{"compound": "Mn5Cl8", "space_group": "C2/m", "method": "r2SCAN+U+rVV10", "unit-cell volume (Z = 2) [Å³]": 589.2}